Simulation summary

## Sr3Fe2O6 (strontium iron oxide) [Cc]
r2SCAN+U results
net moment per formula unit: 0.00 μB

## Pb3S (lead sulfide) [P6_3/mcm]
r2SCAN+rVV10 results
net moment per formula unit: 0.00 μB

## brucite-type MnH2O2
hybrid DFT (HSE06) results
remark: not the ground state
net moment per formula unit: 5.0 μB

## LiHo2Ni2B6 (lithium holmium nickel boride) [Cmmm]
DFT (r2SCAN) results
remark: 4f moments left out
net moment per formula unit: 0.00 μB

## Ni(N2H4)3(NO3)2 [P-3c1]
r2SCAN+rVV10 results
net moment per formula unit: 0.00 μB

## BaCaRuAlO6 [F-43m]
hybrid DFT (HSE06) results
remark: not the ground state
net moment per formula unit: 3.0 μB

## ZnAl2GeN4 [Cmc2_1]
r2SCAN+rVV10 results
net moment per formula unit: 0.00 μB

## YFe4As2 (yttrium iron arsenide) [P4_2/mnm]
DFT (r2SCAN) results
net moment per formula unit: 10.58 μB

## NaYCl4 [P-1]
r2SCAN+rVV10 results
net moment per formula unit: 0.00 μB

## potassium tetraselenoantimonate [I-43m]
DFT-PBE results
net moment per formula unit: 0.00 μB

## intermetallic Sc4RhIn3 [Im-3m]
DFT (r2SCAN) results
net moment per formula unit: 0.00 μB

## Co2MnO5(OH) [Pmn2_1]
r2SCAN+rVV10 results
net moment per formula unit: 2.0 μB

## intermetallic Nb2MnPd9 [P4/mmm]
PBEsol+SOC results
remark: other calculations of this phase find no net moment
net moment per formula unit: 5.04 μB

## Mg2Ir5B2As [P4/mbm]
DFT (r2SCAN) results
net moment per formula unit: 0.00 μB

## ZrSnSe4 (zirconium tin selenide) [P2/m]
optB86b-vdW results
net moment per formula unit: 0.00 μB

## SrCe3Hg4 [Im-3m]
DFT-PBEsol results
remark: another spin order may be lower
net moment per formula unit: 3.46 μB